[optB88-vdW] SnHgCl6 (space group R-3): cell volume (hexagonal axes, 24 atoms) = 613.7 Å³
[r2SCAN+D3(BJ)] C12H12I4CuN2 (space group P-1): cell volume = 420.5 Å³, number of formula units Z = 1, volume per atom = 13.56 Å³
[r2SCAN+rVV10] Zr9Pb2C8 (space group R-3m): cell volume (hexagonal axes, 57 atoms) = 852.1 Å³
[vdW-DF3-opt1] Ga3CuAs2Se2 (space group P-4m2): cell volume (8 atoms) = 178.6 Å³, volume per atom = 22.33 Å³
[r2SCAN] Pd2Mg3Sr (space group P6/mmm): cell volume (6 atoms) = 131.9 Å³, volume per atom = 21.99 Å³
[SCAN] Hf2ZrN (space group Cmmm): cell volume (8 atoms) = 138.3 Å³
[r2SCAN+rVV10+SOC] ordered MoSe1.25Te0.75 (space group P3m1): cell volume = 268.9 Å³, number of atoms in the cell = 12
[r2SCAN] Zn4MgSe4S (space group C2): cell volume = 454.2 Å³, number of atoms in the cell = 20
[BEEF-vdW] MoTa5N6 (space group P-62m): cell volume (12 atoms) = 130.3 Å³, volume per atom = 10.86 Å³
[AM05] BiNaS2 (space group P4/mmm): cell volume = 90.31 Å³, number of formula units Z = 1
[r2SCAN] LiCaSn4 (space group P4/mmm): cell volume (12 atoms) = 297.5 Å³, volume per atom = 24.79 Å³
[r2SCAN] Pd5YGe2 (space group Immm): cell volume (Z = 2) = 272.5 Å³, volume per atom = 17.03 Å³
[LDA] V2NSb (space group P63/mmc): cell volume = 101.9 Å³, number of atoms in the cell = 8, volume per atom = 12.74 Å³
[optB88-vdW] Na2Au (space group I4/mcm): cell volume = 302.6 Å³, number of atoms in the cell = 12
[SevenNet-l3i5 (machine-learned potential)] PdHf2H2 (space group I4/mmm): cell volume (Z = 2) = 126.6 Å³, volume per atom = 12.66 Å³
[PET-MAD-S 1.6+D3(BJ) (machine-learned potential)] B4NAs3 (space group Pmm2): cell volume = 91.31 Å³, number of formula units Z = 1, volume per atom = 11.41 Å³
[rVV10] Bi2PbO4 (space group R-3m): cell volume (hexagonal axes) = 421.3 Å³, number of formula units Z = 3
[vdW-DF] Al3YN4 (space group R3m): cell volume (hexagonal axes) = 304.7 Å³, number of atoms in the cell = 24
[r2SCAN] Ba7SrGe4As8 (space group P1): cell volume (20 atoms) = 626.5 Å³, volume per atom = 31.32 Å³
[PBE] CuSn (space group P4/mmm): cell volume (2 atoms) = 38.18 Å³, volume per atom = 19.09 Å³
[mBEEF] Sc3Y2N5 (space group C2/m): cell volume = 256.5 Å³, number of formula units Z = 2
[HSE06] NbBaKO4 (space group Aem2): cell volume (Z = 4) = 440.7 Å³
[HSE06] Al4Pt (space group R-3m): cell volume (hexagonal axes) = 237.9 Å³, number of atoms in the cell = 15
[MACE-MPA-0 (machine-learned potential)] CrFeAs2 (space group P-3m1) (remark: doubtful: it relaxed to a cell whose proportions differ from the given one's by over 8%): cell volume = 60.26 Å³, number of formula units Z = 1